| Crystal | Symmetry | Case | Functional | Remark | Result | experimental value |
|---|---|---|---|---|---|---|
| Tl2ScNb6Cl18 | R-3 | - | r2SCAN meta-GGA | - | ⟨q_Bader⟩(Tl) 0.82 e; ⟨q_Bader⟩(Sc) 2.04 e; ⟨q_Bader⟩(Nb) 1.33 e; ⟨q_Bader⟩(Cl) -0.65 e | - |
| vanadium oxide V₂O₅ | Pnma, orthorhombic | - | r2SCAN+rVV10 | - | modulus of rigidity 11.0 GPa; modulus of elasticity 28.9 GPa; Poisson ratio 0.31; density 3.00 g cm⁻³; B 21.7 GPa; universal anisotropy 1.4 | V2O5 (Pmmn): bulk modulus 50 GPa; V2O5 (shcherbinaite, Pmmn): density 3.36 g/cm³ (synthetic) |
| intermetallic Ti₃CrMn₄ | P4/mmm, tetragonal | - | r2SCAN meta-GGA | - | density of states at the Fermi level 0.76 per eV per atom | - |
| Ca4FeO5 | C2/m | - | r2SCAN+U | - | band gap pressure coefficient -25.1 meV/GPa; calculated volumetric deformation potential of the energy gap 3.06 eV; calculated volume deformation potential of the minimum direct band gap 3.06 eV; relative change in magnetic moment per unit volumetric strain, (dM/M)/(dV/V) 0.01; B 122 GPa | - |
| h-BN | P6₃/mmc, hexagonal | Cd substitutional on B | HSE06 hybrid DFT | - | E_ZPL (electron capture, initial charge 0) 3.07 eV; relaxation energy for electron capture in charge state 0 0.53 eV; average phonon energy ⟨ħω⟩ for electron trapping at a defect of charge 0 132 meV; classical nonradiative multiphonon (NMP) barrier for electron capture in charge state 0 3.09 eV; emission peak energy for radiative electron capture in charge state 0 2.55 eV; emission linewidth at 300 K for electron capture by the 0 charge state 0.62 eV | - |
| T2-Al₂MgC₂ | - | - | r2SCAN meta-GGA | - | magnetic moment 0.0 Bohr magnetons per atom | - |
| ordered Ga₀.₇₅Al₀.₂₅N | Cm, monoclinic | - | r2SCAN meta-GGA | - | K0 201 GPa | - |
| VCu₃SeS₃ | R3m, rhombohedral | - | r2SCAN with spin–orbit coupling | The undoped crystal's own electrons and holes change the coefficient by 10 μV/K or more up to 10¹⁸ per cm³ at 900 K, and the second set's often at heavier doping and lower temperature too. Those values hang on the gap, and on giving electrons and holes the same relaxation time. r2SCAN usually makes a gap too narrow. HSE06 gives these bands a gap of 1.88 eV | intrinsic σ/τ at 600 K 0.00032 ×10¹⁸ per Ω m s; intrinsic σ/τ at 900 K 0.021 ×10¹⁸ per Ω m s | - |